First-principles data

Zr2Nb2CB3 in Cmmm by PBEsol+DMFT → electronic heat capacity coefficient 4.960 mJ/(mol K²)
Nb<sub>2</sub>Ta<sub>2</sub>ZrHf in #8 by PBEsol+DMFT → electronic heat capacity coefficient 19.590 mJ/(mol K²)
Hf4Ni4BiSb3 in Fmm2 by PBEsol+DMFT → electronic heat capacity coefficient 16.49 mJ/(mol K²)
Ir<sub>2</sub>Cr in #8 by PBEsol+DMFT → electronic heat capacity coefficient 7.236 mJ/(mol K²)
VW2MoSi8 in P4/mmm by PBEsol+DMFT → electronic heat capacity coefficient 6.38 mJ/(mol K²)
Fe3B in I-42m by PBEsol+DMFT → electronic heat capacity coefficient 43.16 mJ/(mol K²)
NiMn<sub>6</sub>Fe<sub>2</sub>Sc<sub>3</sub> in #166 by PBEsol+DMFT → electronic heat capacity coefficient 86.05 mJ/(mol K²)
FeZn2 in Pnma by PBEsol+DMFT → electronic heat capacity coefficient 40.17 mJ/(mol K²)
In<sub>5</sub>CuCo<sub>4</sub> in #123 by PBEsol+DMFT → electronic heat capacity coefficient 31.74 mJ/(mol K²)
Ga<sub>4</sub>Co<sub>8</sub>NbTa<sub>3</sub> in #221 by PBEsol+DMFT → electronic heat capacity coefficient 90.86 mJ/(mol K²)
Co<sub>2</sub>Y<sub>2</sub>Mg<sub>3</sub> in #12, (010) plane strained biaxially by +1.5% by PBEsol+DMFT → electronic heat capacity coefficient 17.584 mJ/(mol K²)
Ta2RuFe3 in P63/mmc, (10-10) surface, 8.2 Å film by PBEsol+DMFT → electronic heat capacity coefficient 80.40 mJ/(mol K²)